Calculated properties

Task: estimate the r²SCAN result for monoclinic Ga₂Sr₃P₄ in C2/c.
Answer: heat capacity C_v at 50 K 63.9 J/(mol K), heat capacity C_v at 100 K 134.1 J/(mol K), heat capacity C_v at 200 K 190.8 J/(mol K), heat capacity C_v at 298 K 207.9 J/(mol K), heat capacity C_v at 600 K 220.5 J/(mol K) and heat capacity C_v at 1000 K 223.2 J/(mol K)

Q: What does r²SCAN give for rock-salt LiH?
A: The heat capacity C_v at 50 K is 0.6 J/(mol K), the heat capacity C_v at 100 K is 5.8 J/(mol K), the heat capacity C_v at 200 K is 17.8 J/(mol K), the heat capacity C_v at 298 K is 26.6 J/(mol K), the heat capacity C_v at 600 K is 40.8 J/(mol K) and the heat capacity C_v at 1000 K is 46.2 J/(mol K).
In experiments on it, the heat capacity is 6.689 cal/(mol K) (298 K).

Q: What does r²SCAN give for triclinic Sr₂CuH₂Se₄O₁₂ in P-1?
A: The heat capacity C_v at 50 K is 90 J/(mol K), the heat capacity C_v at 100 K is 195 J/(mol K), the heat capacity C_v at 200 K is 311 J/(mol K), the heat capacity C_v at 298 K is 378 J/(mol K), the heat capacity C_v at 600 K is 462 J/(mol K) and the heat capacity C_v at 1000 K is 491 J/(mol K).

Task: estimate the r²SCAN result for triclinic AuZnF₅ in P-1.
Answer: heat capacity C_v at 50 K 40.6 J/(mol K), heat capacity C_v at 100 K 83.3 J/(mol K), heat capacity C_v at 200 K 127.4 J/(mol K), heat capacity C_v at 298 K 147.7 J/(mol K), heat capacity C_v at 600 K 166.6 J/(mol K) and heat capacity C_v at 1000 K 171.5 J/(mol K)

Q: What does r²SCAN+U give for double perovskite MnNiTb₂O₆?
A: The heat capacity C_v at 50 K is 27 J/(mol K), the heat capacity C_v at 100 K is 74 J/(mol K), the heat capacity C_v at 200 K is 152 J/(mol K), the heat capacity C_v at 298 K is 193 J/(mol K), the heat capacity C_v at 600 K is 233 J/(mol K) and the heat capacity C_v at 1000 K is 243 J/(mol K).

Task: estimate the r²SCAN+rVV10 result for monoclinic Ge₂P₂S₆ in Pc.
Answer: heat capacity C_v at 50 K 62 J/(mol K), heat capacity C_v at 100 K 125 J/(mol K), heat capacity C_v at 200 K 187 J/(mol K), heat capacity C_v at 298 K 214 J/(mol K), heat capacity C_v at 600 K 239 J/(mol K) and heat capacity C_v at 1000 K 246 J/(mol K)

Q: What does r²SCAN give for monoclinic ZrHf₂Ca₃N₆ in C2/m?
A: The heat capacity C_v at 50 K is 30 J/(mol K), the heat capacity C_v at 100 K is 92 J/(mol K), the heat capacity C_v at 200 K is 188 J/(mol K), the heat capacity C_v at 298 K is 236 J/(mol K), the heat capacity C_v at 600 K is 281 J/(mol K) and the heat capacity C_v at 1000 K is 293 J/(mol K).

Q: What does r²SCAN+rVV10 give for RbFeS2 in C2/c?
A: The heat capacity C_v at 50 K is 35.2 J/(mol K), the heat capacity C_v at 100 K is 60.0 J/(mol K), the heat capacity C_v at 200 K is 83.2 J/(mol K), the heat capacity C_v at 298 K is 91.2 J/(mol K), the heat capacity C_v at 600 K is 97.6 J/(mol K) and the heat capacity C_v at 1000 K is 98.8 J/(mol K).